crystal, space group, system, theory, volume [Å³ per atom]
tetragonal ordered Sn0.5Ge0.5Se, P4/mmm, -, r²SCAN, 25
orthorhombic Cu2SbSn, Amm2, -, PET-OMat-S (machine-learned potential), 19
trigonal Ba2O2SeTeZn2, P3m1, -, PET-OMat-S (machine-learned potential), 25
tetragonal Hf2MgSc3, P4/mmm, -, r²SCAN, 23
cubic Ir7Ni, Fm-3m, -1.5% [110] uniaxial strain, PET-OMat-S (machine-learned potential), 14
orthorhombic CMn3, Cmcm, -, r²SCAN, 11
MgMo2O5, Cmcm, -, r²SCAN+U, 13
LiHoS2, R-3m, -, r²SCAN, 20
Sr5CaO6, C2/m, -3% biaxial strain in the (010) plane, PBEsol, 16
monoclinic ordered Ba0.5Ca0.5F, C2/m, -, BLYP, 27
rhombohedral Al2Au2Mg2Sr, R-3m, -, PET-OMat-S (machine-learned potential), 23
cubic CuMg31O32, Pm-3m, -, r²SCAN, 9